Calculated properties

We ran r2SCAN+rVV10 on In(001) deposited on NbAs(001) and found that its shortest nearest-neighbour distance across the interface is 2.90 angstrom.